First-principles data

| Compound | Symmetry | Method | Mean imaginary dielectric constant ε₂ due to interband transitions at wavelengths of 800 to 2500 nm |
|---|---|---|---|
| HfIrAl5 | P4/mmm, #123 | DFT (r2SCAN) | 23 |
| Cs3Cu8Se6 | C2/m, #12 | DFT (r2SCAN) | 1.2 |
| Ti8CN2 | C2/m, #12 | DFT (r2SCAN) | 35 |
| ErNiGe2 | Cmcm, #63 | DFT (r2SCAN) | 28 |
| CoIr2Ge4 | C2/m | DFT (r2SCAN) | 16 |
| YNiAl5 | P4/mmm, #123 | DFT (r2SCAN) | 19 |
| Mo2Fe3Ge | R-3m | DFT (r2SCAN) | 47 |
| Pd4Cu3In2 | C2/m, #12 | DFT (r2SCAN) | 20 |
| Mo2B3 | Cmcm | DFT (r2SCAN) | 60 |
| Ta10Ga6B | P-31m, #162 | DFT (r2SCAN) | 33 |
| Li2Y2Ge3 | Cmcm, #63 | DFT (r2SCAN) | 21 |
| Cu2Au8Zn | C2/m, #12 | DFT (r2SCAN) | 19 |
| Sc2Ru5GaSi2 | P4/mbm | DFT (r2SCAN) | 19 |
| La2Ru2In | C2/c, #15 | DFT (r2SCAN) | 32 |
| TiVSi2As2 | P4mm, #99 | DFT (r2SCAN) | 18 |
| Ir3Cu | C2/m, #12 | DFT (r2SCAN) | 84 |
| W2NiIr | Pmm2, #25 | DFT (r2SCAN) | 45 |
| Cu2Au2Si | Fmm2, #42 | DFT (r2SCAN) | 27 |
| La2Ru2Al | Immm, #71 | DFT (r2SCAN) | 33 |
| La2RhIn | Pnma | DFT (r2SCAN) | 34 |
| Ti4WC5 | R-3m, #166 | DFT (r2SCAN) | 38 |
| YCu3V4O12 | C2/m, #12 | r2SCAN+U | 7.1 |
| SrPdAg3 | P21/m, #11 | DFT (r2SCAN) | 37 |
| YTiP | P4/nmm, #129 | DFT (r2SCAN) | 23 |